Simulation summary

hcp elemental ruthenium by SevenNet-0 (machine-learned potential) -> unit cell volume 27.90 Å³, number of atoms in the cell 2
AlAu₂Zr (space group #225) by DFT (PBEsol) -> unit cell volume (16 atoms) 284.2 Å³, volume per atom 17.76 Å³
BaMg2P2 (space group P-3m1) by DFT (PBE) -> unit cell volume 126.9 Å³, number of formula units Z 1
VBrF (space group #166) by r2SCAN+rVV10 -> unit cell volume (hexagonal axes) 320.6 Å³, number of formula units Z 6
PbSi7C2 (space group Cm) by r2SCAN meta-GGA -> unit cell volume 347.9 Å³, number of atoms in the cell 20, volume per atom 17.40 Å³
BAl₂P₂As (space group #44) by DFT (PBEsol) -> unit cell volume 215.7 Å³, number of atoms in the cell 12
ZrIn2Ga (space group I4/mmm) by TPSS -> unit cell volume 163.9 Å³, number of formula units Z 2, volume per atom 20.49 Å³
PbAg₈ (space group #139) by EAM (force field) -> unit cell volume 333.2 Å³, number of formula units Z 2, volume per atom 18.51 Å³
TiHf₅C₆ (space group #164) by r2SCAN meta-GGA -> unit cell volume 145.3 Å³, number of atoms in the cell 12, volume per atom 12.11 Å³
RhPd₂Ni₃Ca₆ (space group #71) by r2SCAN meta-GGA -> unit cell volume (24 atoms) 486.2 Å³, volume per atom 20.26 Å³
TaMn5 (space group Cmmm) by PET-OMat-S (machine-learned potential) -> unit cell volume 149.1 Å³, number of formula units Z 2
Al₁₅Cu₃TeS₂₃ (space group #1) by r2SCAN+rVV10 -> unit cell volume 862.3 Å³, number of atoms in the cell 42
NbCrC₂ (space group #123) by DFT (PBE) -> unit cell volume 41.25 Å³, number of atoms in the cell 4
CaK₂H₄ (space group #139) by DFT-LDA -> unit cell volume 252.0 Å³, number of formula units Z 2
HfBaAs₂O₈ (space group #12) by DFT (PBEsol) -> unit cell volume (24 atoms) 378.5 Å³
YFr₃S₃ (space group #12) by r2SCAN+rVV10 -> unit cell volume 1154 Å³, number of formula units Z 4